DFT results

When monoclinic C5H6ClN3 (P21/c, #14) is calculated with r²SCAN+rVV10, the cell volume V (60 atoms) is 574.2 Å³.
We ran TPSSh on AgHg2GaSe4 (I-42m) and found that its cell volume V is 442.4 Å³, its number of formula units Z is 2 and its volume per atom is 27.65 Å³.
We ran HSE06 hybrid DFT on La2ZrO5 (C2/c) and found that its cell volume V (32 atoms) is 487.4 Å³.
When hexagonal Hf3N2S (P63/mmc, #194) is calculated with r²SCAN+rVV10, the cell volume V (12 atoms) is 158.0 Å³.
When orthorhombic Re3B (Cmcm, #63) is calculated with r2SCAN meta-GGA, the cell volume V (Z = 4) is 197.0 Å³ and the volume per atom is 12.31 Å³.
We ran DFT (PBEsol) on tetragonal CeCu2Pb2 (I4/mmm, #139) and found that its cell volume V (Z = 2) is 221.6 Å³.
We ran DFT (PBEsol) on TiPtGe (P-43m) and found that its cell volume V (Z = 4) is 215.6 Å³.
When tetragonal Rb3Ca2Cl7 (I4/mmm, #139) is calculated with DFT (PBEsol), the cell volume V (24 atoms) is 755.6 Å³ and the volume per atom is 31.48 Å³.
When monoclinic Li3Tl2Br5 (C2/m, #12) is calculated with r2SCAN meta-GGA, the cell volume V (20 atoms) is 556.3 Å³ and the volume per atom is 27.82 Å³.
When tetragonal BaIrGe3 (I4mm, #107) is calculated with r2SCAN meta-GGA, the cell volume V is 213.1 Å³, the number of formula units Z is 2 and the volume per atom is 21.31 Å³.
We ran r²SCAN+rVV10 on monoclinic MgCdTe2 (Pm, #6) and found that its cell volume V is 273.4 Å³ and its number of formula units Z is 2.
We ran DFT (PBEsol) on cubic TiTaW2 (F-43m, #216) and found that its cell volume V is 256.7 Å³, its number of atoms in the cell is 16 and its volume per atom is 16.04 Å³.
When tetragonal La8CdSn5 (I-4, #82) is calculated with r²SCAN+rVV10, the cell volume V (28 atoms) is 936.0 Å³.
When tetragonal Pb2TeS (P4/mmm, #123) is calculated with DFT-LDA, the cell volume V is 114.4 Å³, the number of formula units Z is 1 and the volume per atom is 28.59 Å³.
We ran MACE-MPA-0 (machine-learned potential) on rhombohedral Ca3Cu7MgZn (R3m, #160) and found that its cell volume V (hexagonal axes, Z = 3) is 629.9 Å³.
We ran DFT-LDA on hexagonal KZnAs (P63/mmc, #194) and found that its cell volume V (6 atoms) is 145.2 Å³.
We ran DFT-LDA on trigonal CsGeO6Br (P312, #149) and found that its cell volume V is 137.0 Å³, its number of formula units Z is 1 and its volume per atom is 15.22 Å³.
We ran rVV10 on cubic UAs (Pm-3m, #221) and found that its cell volume V is 45.08 Å³ and its number of atoms in the cell is 2.
When rhombohedral CdZnSe2 (R3m, #160) is calculated with r²SCAN+rVV10, the cell volume V (hexagonal axes) is 303.7 Å³ and the number of atoms in the cell is 12.
When CuSbSF2 (Cmcm) is calculated with mBEEF, the cell volume V is 369.4 Å³ and the number of atoms in the cell is 20.
We ran DFT (PBEsol) on trigonal RbTlHfF6 (P312, #149) and found that its cell volume V is 195.3 Å³ and its number of formula units Z is 1.
When monoclinic Na2BiSb (P21/c, #14) is calculated with r²SCAN+rVV10, the cell volume V is 482.9 Å³, the number of formula units Z is 4 and the volume per atom is 30.18 Å³.
We ran r²SCAN+D3(BJ)-ATM on Ga4Al4TeSe7 (P3m1) and found that its cell volume V is 409.6 Å³ and its number of atoms in the cell is 16.
We ran r2SCAN meta-GGA on orthorhombic LiCaIr4B4 (F222, #22) and found that its cell volume V is 569.2 Å³ and its number of atoms in the cell is 40.